Within r2SCAN meta-GGA, Ti5NbSn3 [P63/mcm] is found to have an electrons per atom (filled shells, Sn 5p) of 3.1 and a band centre from the Fermi level (filled shells, Sn 5p) of -3.34 eV.

Within r2SCAN meta-GGA, In4Au4Ba3 [I-43m] is found to have an electrons per atom (filled shells, In 5p) of 2.6 and a band centre from the Fermi level (filled shells, In 5p) of -2.46 eV.

Within r2SCAN meta-GGA, RhAu3Sn6 [P21/c] is found to have an electrons per atom (filled shells, Rh 4d) of 8.5, a band centre from the Fermi level (filled shells, Rh 4d) of -2.69 eV, an electrons per atom (filled shells, Au 5d) of 9.6, a band centre from the Fermi level (filled shells, Au 5d) of -5.11 eV, an electrons per atom (filled shells, Sn 5s) of 1.6 and a band centre from the Fermi level (filled shells, Sn 5s) of -7.12 eV.

Within r2SCAN meta-GGA, yttrium dicarbide [C2/m] is found to have an electrons per atom (filled shells, Y 4d) of 1.8, a band centre from the Fermi level (filled shells, Y 4d) of -3.44 eV, an electrons per atom (filled shells, C 2p) of 3.2 and a band centre from the Fermi level (filled shells, C 2p) of -5.47 eV.